| compound | symmetry | method | remark | result |
|---|---|---|---|---|
| Mo(110)/K3AuO(110) | - | r2SCAN+rVV10 | this method failed a lab check: work of separation | work of separation 0.496 J m-2 |
| LiMnP | P4/nmm | DFT-r2SCAN | - | average Li Bader charge 0.89 e; average Mn Bader charge 0.72 e; average P Bader charge -1.60 e |
| Hf3WN6 | I212121 | DFT-r2SCAN | - | average volume per atom 12.3 Å^3/atom |
| ScHfTaO6 | P42nm | DFT-r2SCAN | - | mean onsite force constant of the scandium atoms 235 N/m; mean onsite force constant of the hafnium atoms 344 N/m; mean onsite force constant of the tantalum atoms 454 N/m; mean onsite force constant of the oxygen atoms 218 N/m |